PET-MAD-S 1.6 (machine-learned potential) run on Cu2HgSiSe2Te2 (Aem2, orthorhombic) finished: VRH shear modulus G = 20.22 GPa, E_VRH = 54.00 GPa, ω_max(Γ) of the simulation cell = 358.8 cm⁻¹, energy difference ΔE with respect to the Fmm2 ordered configuration = 24.25 meV per atom, Poisson's ratio (Hill) = 0.336, polycrystalline longitudinal sound velocity = 3.604 km s⁻¹
DFT-r2SCAN run on potassium zinc pyrophosphate (P42/mnm, tetragonal), at T = 300 K finished: intragrain lattice thermal conductivity along a for a grain size of 100 nm = 1.4 W/m·K, intragrain lattice thermal conductivity along b for a grain size of 100 nm = 1.4 W/m·K, lattice thermal conductivity along the c axis within a single 100 nm grain = 0.90 W/m·K
revPBE run on cubic perovskite potassium niobate finished: elastic stiffness coefficient c33 = 357 GPa, elastic stiffness coefficient c44 = 92.1 GPa, elastic stiffness coefficient c66 = 92.1 GPa [observed: C44 = 90 GPa (cubic perovskite)]
r2SCAN+U run on CdAu2O4 (cadmium gold oxide) (I41/amd, tetragonal) finished: E_f = -0.52 eV atom⁻¹
rev-vdW-DF2 run on Y5AgZn2 intermetallic (Fmmm, orthorhombic), substitutional Lu impurity at the Y site (15-fold site), 1 in every 20 substituted (remark: doubtful: it includes the strain energy of another functional's geometry) finished: substitution energy = 0.12 eV
DFT-r2SCAN run on ZnO(10-10)/CaSn3 interface finished: interfacial energy = -1.19 J/m²
r2SCAN+rVV10 run on Cs2CaBr3Cl (Immm) finished: convex hull distance ΔE_hull = 6 meV per atom, cohesive energy per atom = 3.66 eV atom⁻¹, density = 3.58 g cm⁻³
r2SCAN+U+rVV10 run on Rb3Mn2PdCl9 (rubidium manganese palladium chloride) (P-3m1, trigonal) finished: convex hull distance ΔE_hull = 15 meV per atom, density = 3.51 g cm⁻³
r2SCAN+rVV10 run on SiZrBOxNy glass (Si:Zr:B = 70:21:9, O:N = 84:16) (remark: a learned potential made the glass) finished: Cahill-Pohl minimum thermal conductivity at 300 K = 1.1 W/m·K, high-temperature amorphous limit of thermal conductivity (Cahill–Pohl) = 1.2 W/m·K, longitudinal wave velocity = 5.82 km s⁻¹, shear-wave velocity VS = 3.40 km s⁻¹
DFT-HSE06 run on NaCl-type praseodymium phosphide finished: ratio of electrical conductivity to relaxation time at 300 K without doping = 49 ×10¹⁸ per Ω m s, ratio of electrical conductivity to relaxation time at 600 K without doping = 52 ×10¹⁸ per Ω m s, ratio of electrical conductivity to relaxation time at 900 K without doping = 55 ×10¹⁸ per Ω m s
DFT-r2SCAN run on Ni2NbAl intermetallic (P63/mmc, hexagonal) finished: average interband contribution to Im(ε) in the 800–2500 nm range = 22
DFT (LDA) run on Li2ScInTe4 (Fdd2) (remark: doubtful: it includes the strain energy of another functional's geometry) finished: mixing energy relative to LiScTe2 and LiInTe2 in the Pnnm structure = 12.65 meV per atom
DFT-r2SCAN run on CsNaSe (cesium sodium selenide) (P4/nmm, tetragonal) finished: wavenumber of the lowest-lying optical phonon at the Brillouin zone centre (negative if imaginary) = 49.10 cm⁻¹, one-third of the trace of the high-frequency dielectric tensor = 3.744, directionally averaged long-wavelength refractive index = 1.935, birefringence (ne − no) = -0.008
DFT-r2SCAN run on Cd2Hg3Se2TeS2 (Pm, monoclinic) finished: V/N = 29.1 Å³ per atom
DFT-r2SCAN run on V3CS3 (P21/m, monoclinic) finished: E_f = -0.94 eV atom⁻¹
r2SCAN+U shifted to the HSE06 gap run on MgV2O4 (magnesium vanadium oxide) (P1, triclinic) finished: 589 nm refractive index along an indicatrix axis inclined at 46° to a = 2.11, n (λ = 589 nm, E at 36° to b) = 2.18, RI at 589 nm (45° from the c axis) = 2.27